First-principles data

GaAs, migration of the Hf interstitial, 1+ charge state, unpaired electrons: 3 by DFT-HSE06 (remark: The search reached its limit of time before it had tried every likely hop, so a lower path is likelier than usual; If the spin changes on the way, to 1 unpaired electrons, the barrier in r2SCAN could be as low as 0.88 eV) → migration barrier (in all three dimensions) 1.88 eV
HfO2, migration of the Zr interstitial, monoclinic, 4+ charge state by DFT-r2SCAN (remark: this method missed its lab check) → migration barrier (along [1 0 0]) 2.37 eV
ZnTe, migration of the Mn interstitial, 2+ charge state, unpaired electrons: 5 by DFT-r2SCAN (remark: this method missed its lab check) → migration barrier (in all three dimensions) 0.50 eV
ordered Si0.5Ge0.5 [F-43m], migration of the Sb interstitial, ordered zinc-blende, 1- charge state by DFT-HSE06 → migration barrier (within the (1 -1 -1) plane) 0.94 eV